In1 N4 Sc2 Y1 [Pmmm] | r2SCAN meta-GGA | volume of the unit cell (8 atoms): 101.0 Å³ | volume per atom: 12.62 Å³
EuF2 [Fm-3m] | AM05 | volume of the unit cell (12 atoms): 194.5 Å³
Pd5 Rh4 [I4/mmm] | r2SCAN meta-GGA | unit cell volume (18 atoms): 259.6 Å³ | volume per atom: 14.42 Å³
Al7 Cu16 Ga8 La1 Te32 [P-4] | HSEsol | cell volume (64 atoms): 1743 Å³
Co2 Sb2 Ta1 V1 [P-4m2] | MACE-MPA-0 (machine-learned potential) | unit cell volume: 102.3 Å³ | number of formula units Z: 1
MgLuNS [P4/mmm] | PET-OMat-S+D3(BJ) (machine-learned potential) | conventional cell volume (4 atoms): 60.85 Å³ | volume per atom: 15.21 Å³
Ir1 Pd3 [Pm-3m] | DFT (PBEsol) | unit-cell volume: 57.54 Å³ | number of atoms in the cell: 4
Ba1 O8 Pb1 W2 [P2] | r2SCAN meta-GGA | unit cell volume (12 atoms): 190.9 Å³
Ga12 Mn1 Y4 [Im-3m] | r2SCAN meta-GGA | volume of the unit cell: 631.0 Å³ | number of formula units Z: 2
C1 F4 [C2/c] | r2SCAN+D3(BJ) (remark: doubtful) | conventional cell volume: 252.8 Å³ | number of atoms in the cell: 20
Np1 O6 Pa1 Tl2 [I4/mmm] | r2SCAN meta-GGA | cell volume V: 329.4 Å³ | number of atoms in the cell: 20
Cu2 Nb6 Ni1 Pt3 [C2/m] | vdW-DF2 | unit cell volume: 404.9 Å³ | number of atoms in the cell: 24 | volume per atom: 16.87 Å³
LaAgTiO4 [P4/nmm] | r2SCAN meta-GGA | volume of the unit cell: 186.9 Å³ | number of formula units Z: 2
BeThF6 [I-4] | PBE0 | unit cell volume: 248.6 Å³ | number of atoms in the cell: 16
Ge1 O8 Si1 Sn2 [R3m] | PET-MAD-S 1.6 (machine-learned potential) | cell volume (hexagonal axes): 835.6 Å³ | number of atoms in the cell: 36
C49 TiSi₂ [Cmcm] | SevenNet-0 (machine-learned potential) | conventional cell volume: 172.2 Å³ | number of atoms in the cell: 12